DFT results

| Compound | Symmetry | Theory | Result |
|---|---|---|---|
| tetragonal Au<sub>4</sub>AgNi | P4/mmm, tetragonal | r2SCAN | cell volume (Z = 1) 98.04 Å³ |
| orthorhombic AuAgCs<sub>8</sub>Br<sub>6</sub> | Immm, orthorhombic | PBEsol | cell volume 1496 Å³; number of atoms in the cell 32 |
| cubic AlGaCu | F-43m, cubic | r2SCAN | cell volume (Z = 4) 187.1 Å³ |
| C54 titanium disilicide | - | LDA | cell volume (Z = 8) 324.9 Å³; volume per atom 13.54 Å³ |
| monoclinic ZnHgMgTe<sub>3</sub> | Cm, monoclinic | r2SCAN | cell volume 389.6 Å³; number of atoms in the cell 12; volume per atom 32.47 Å³ |
| Mg2Ni2Si3 | C2/m | MACE-MPA-0 (machine-learned potential) | cell volume (14 atoms) 198.3 Å³ |
| tetragonal Ta<sub>4</sub>BaC<sub>6</sub> | P4/mmm, tetragonal | SG4 | cell volume (11 atoms) 162.3 Å³ |
| TiNBr | R-3m | rVV10 | cell volume (hexagonal axes) 298.4 Å³; number of formula units Z 6 |
| orthorhombic LiYSrSe<sub>3</sub> | Cmcm, orthorhombic | HSE06 | cell volume 601.3 Å³; number of formula units Z 4 |
| trigonal CaPb<sub>2</sub>S<sub>3</sub> | P-3m1, trigonal | r2SCAN | cell volume (6 atoms) 153.6 Å³ |
| tetragonal TiZr<sub>3</sub>O<sub>8</sub> | I-42m, tetragonal | r2SCAN | cell volume 265.9 Å³; number of formula units Z 2 |
| cubic FeCu<sub>4</sub>F<sub>7</sub> | F-43m, cubic | PBE+U | cell volume (Z = 4) 731.0 Å³ |
| HfSiC2 | P63mc | PBE | cell volume (8 atoms) 106.4 Å³; volume per atom 13.30 Å³ |
| KSeO3 | P321 | r2SCAN | cell volume (Z = 6) 597.6 Å³; volume per atom 19.92 Å³ |
| tetragonal CuMo | P4/nmm, tetragonal | PET-OMat-S (machine-learned potential) | cell volume 56.29 Å³; number of formula units Z 2; volume per atom 14.07 Å³ |
| beta-brass (CuZn) | Pm-3m | r2SCAN | cell volume 25.01 Å³; number of formula units Z 1 |
| Ca3Au2 | P-3m1 | r2SCAN | cell volume 139.3 Å³; number of formula units Z 1; volume per atom 27.87 Å³ |
| cubic BAs | F-43m | PBE | cell volume 111.7 Å³; number of formula units Z 4 |
| tetragonal Mn<sub>2</sub>LaSiGeC | P4mm, tetragonal | PBEsol | cell volume (Z = 1) 83.57 Å³; volume per atom 13.93 Å³ |
| cubic IrSr<sub>3</sub>O<sub>6</sub> | Pa-3, cubic | r²SCAN+rVV10 | cell volume (40 atoms) 602.0 Å³ |
| orthorhombic AgInS<sub>2</sub> (AIS) | Fdd2, orthorhombic | r2SCAN | cell volume 786.8 Å³; number of atoms in the cell 32; volume per atom 24.59 Å³ |
| cubic ordered MgS<sub>0.5</sub>Se<sub>0.5</sub> | F-43m, cubic | PET-OMAD-S+D3(BJ) (machine-learned potential) | cell volume 1505 Å³; number of atoms in the cell 64 |
| tetragonal Au<sub>6</sub>PdMg | I4/mmm, tetragonal | r2SCAN | cell volume (16 atoms) 272.9 Å³ |
| tetragonal Sc<sub>2</sub>BC<sub>2</sub> | I4/mmm, tetragonal | AM05 | cell volume (Z = 2) 115.5 Å³ |